First-principles data

DFT-r2SCAN run on Sc6Ru5Au in Immm, No. 71 finished: interband ε_2 at 0.5 eV = 56, interband ε_2 at 0.75 eV = 25, interband ε_2 at 1 eV = 16, interband ε_2 at 1.25 eV = 15, interband ε_2 at 1.5 eV = 13, interband ε_2 at 2 eV = 14
r2SCAN+rVV10 run on LaRhTeO6 in P312, No. 149, temperature: 300 finished: maximum directional lattice thermal conductivity at 300 K from the Boltzmann transport equation with r2SCAN = 9.25 W/(m K), isotopically pure average lattice thermal conductivity at 300 K (r2SCAN, BTE) = 8.55 W/(m K), four-phonon (4ph) share of scattering among the phonons responsible for heat transport at 300 K from the Peierls–Boltzmann equation in r2SCAN = 4.0 %, phonon mean free path at 50% cumulative lattice thermal conductivity at 300 K (BTE, r2SCAN) = 32.4 nm, lattice thermal conductivity κ_a at 300 K from r2SCAN BTE calculations = 9.25 W/(m K), κ_ph(300 K) parallel to b from the Peierls–Boltzmann equation at the r²SCAN level = 9.25 W/(m K)
DFT-r2SCAN run on Sc5TiPt6 in Immm, No. 71 finished: ħω_p = 5.21 eV, rms Fermi velocity ⟨v_F²⟩^(1/2) = 5.14 ×10⁵ m/s, resistivity–mean free path product (ρλ) = 9.98 ×10⁻¹⁶ Ω m², lowest free-carrier plasma energy = 4.44 eV, maximum Drude plasma frequency = 5.72 eV, ρλ product along the best axis = 8.47 ×10⁻¹⁶ Ω m²
DFT-r2SCAN run on InCuPbS3 in Ama2, No. 40 finished: formation enthalpy = -0.56 eV per atom
r2SCAN+rVV10 run on Cd4InGaAs2S4 in Cm, No. 8 finished: net magnetic moment μ = 0.00 μB/atom
DFT-HSE06 run on NiRh2Pt9 in P4/mmm, No. 123 finished: computed band gap = 0.00 eV
G0W0@r2SCAN (with r2SCAN's spin-orbit coupling added) run on Li2TeO4 in P21/c, No. 14 finished: minimum vertical band gap from one-shot GW with spin-orbit coupling = 4.85 eV, computed G0W0+SOC direct–fundamental gap difference = 0.00 eV
r2SCAN + spin-orbit coupling run on Y2AgBiO6 in R3, No. 146 finished: VB spin splitting = 26 meV, linear-in-k valence-band spin-splitting parameter = 0.12 eV Å, conduction-electron spin splitting = 0.00 meV
DFT-HSE06 run on Ca2CdNSb in P4/mmm, No. 123, keeping the Ca2ZnNSb lattice finished: lowest optical phonon frequency at Γ (imaginary shown as negative) = -46.70 cm⁻¹
r2SCAN+rVV10 run on K2TlInSe4 in I-4, No. 82 finished: avg. Bader charge (K) = 0.83 e, avg. Bader charge (Tl) = 0.75 e, avg. Bader charge (In) = 1.13 e, avg. Bader charge (Se) = -0.88 e
r2SCAN+rVV10 run on C22H30Cl4N8Pd in P-1, No. 2 finished: C–H nearest-neighbor distance = 1.08 Å, C–N nearest-neighbor distance = 1.16 Å, Pd–Cl nearest-neighbor distance = 2.31 Å
r2SCAN with HSE06 band edges run on ZnAlAsS in R3m, As vacancy (remark: further charges may be stable) finished: ZPL for capture of a valence-band hole (initial charge state -1) = 1.21 eV, relaxation energy for hole capture in charge state -1 = 0.66 eV, emission peak energy for radiative hole capture in charge state -1 = 0.55 eV, 300 K emission peak width (FWHM) for capture of a VBM hole by the -1 charge state = 0.45 eV
r2SCAN with HSE06 band edges run on ordered inverse spinel Zn2TiO4, titanium self-interstitial (remark: further charges may be stable) finished: unpaired electron count at charge +4 = 0.00, unpaired electron count at charge +3 = 1
r2SCAN+U+rVV10 run on RbCrCl3 in C2/c, No. 15 finished: max. phonon frequency = 338 cm⁻¹, zone-center wavenumber ν_LO of the highest longitudinal mode = 338 cm⁻¹, DOS-weighted average phonon frequency ω_av = 146 cm⁻¹, Debye temperature from the first moment of the phonon density of states = 279 K, max. phononic bandgap width = 17 cm⁻¹, zero-point vibrational energy = 27.1 meV atom⁻¹
OFR2 run on TaRu2In in Fm-3m, +4.5% shear strain between [110] and [001] (remark: doubtful: the average over energy may be far from the value at the Fermi level itself, and can even change the other way) finished: N(E) within ~0.2 eV of E_F = 0.131 states/eV per atom
PET-MAD-S 1.6 (machine-learned potential) run on Cd6Zn2Se5Te3 in P3m1, +0.75% shear strain between [0001] and [1-100] finished: E_strained − E_unstrained = 0.061 meV atom⁻¹, τ_shear = 0.093 GPa
DFT-r2SCAN run on GdZnSn2 in P4/nmm, No. 129 finished: logarithmic volume derivative of the magnetic moment = 0.01, bulk modulus = 63.3 GPa
DFT-r2SCAN run on ZrCo3Ge2 in C2/m, No. 12 finished: partial DOS of Zr 4d states at E_F per eV and Zr atom = 0.50, partial DOS of Co 3d states at E_F per eV and Co atom = 0.64, partial DOS of Ge 4s states at E_F per eV and Ge atom = 0.018, partial DOS of Ge 4p states at E_F per eV and Ge atom = 0.18
HSE06 with spin-orbit coupling run on ZrTaSb in I4/mmm finished: E_g(HSE06) − E_g(HSE06+SOC) = 0.00 eV
r2SCAN+rVV10 run on In0.69Zn0.18Hf0.13O1.475 glass (remark: a learned potential made the glass) finished: material density = 7.134 g/cc, modulus of elasticity = 111.752 GPa, ⟨CN_cation⟩ = 5.478, mean bond length = 2.128 Å, formation energy per atom = -2.043 eV per atom
DFT-HSE06 run on cubic CeO2, +2.4% strain along the [110] axis, no transverse cell relaxation finished: computed band gap = 3.37 eV; vs experiment: unstrained CeO2 (Fm-3m): band gap = 3.15 eV
r2SCAN+U run on BaSm2CoO5 in Immm, No. 71 finished: modulus of rigidity = 64 GPa, modulus of elasticity = 165 GPa
DFT-HSE06 run on K2FeO4 in Pnma, No. 62 finished: computed band gap = 3.51 eV
DFT-r2SCAN run on cubic pyrochlore AgSbO3, Ag 3d photoelectron line, reference: silver, in space group 225 finished: core-level-to-VBM binding energy difference = 366.66 eV, core-level binding energy shift = -1.64 eV, initial-state shift = -3.39 eV, BE shift due to core-hole screening = 1.74 eV
DFT (LDA) run on K2AlInSb2 in Cm finished: Voigt–Reuss–Hill shear modulus = 9.31 GPa, Young's modulus E in the Hill approximation = 24.99 GPa, Poisson's ratio (Voigt–Reuss–Hill average) = 0.342, longitudinal sound velocity v_l (polycrystalline) = 3.119 km/s, aggregate shear-wave velocity V_S = 1.526 km/s
r2SCAN + spin-orbit coupling run on SrAgTeF in P4/nmm, No. 129 finished: undoped conductivity σ along lattice vector a divided by scattering time τ at 900 K = 0.00020 ×10¹⁸ per Ω m s, ratio of c-axis electrical conductivity to relaxation time at 900 K without doping = 0.00011 ×10¹⁸ per Ω m s
r2SCAN+rVV10 run on Al(OH)2Br·2H2O in C2/c, No. 15, (010) face, terminated by 2 H over 2 O finished: energy of occupied surface states above the valence band maximum = 0.74 eV, directionally averaged tensile surface stress = 0.3 N/m
DFT-r2SCAN run on FeCoP in Pnma, No. 62 finished: DOS at the Fermi level = 0.25 per eV per atom
r2SCAN+D3(BJ) run on CuSnS3 in R-3, No. 148, [0001] axis strained uniaxially by -2.25% finished: lowest optical phonon frequency at Γ (imaginary shown as negative) = 66.43 cm⁻¹
r2SCAN+rVV10 run on C13H9CdN5S5 in P-1, No. 2 finished: electron effective mass at 5° from [10−1] = 23 mₑ
r2SCAN+rVV10 run on SnBi in C2/m, No. 12 finished: 400–700 nm absorption cross section per volume of a sphere in water in the small-particle limit = 6.4 μm²/μm³, 700–1350 nm absorption cross section per volume of a sphere in water in the small-particle limit = 1.4 μm²/μm³
DFT-r2SCAN run on CaGaGe in Pnma, No. 62 finished: average volume of calcium atoms by Bader partitioning = 14.5 Å3, average volume of gallium atoms by Bader partitioning = 21.9 Å3, average volume of germanium atoms by Bader partitioning = 28.5 Å3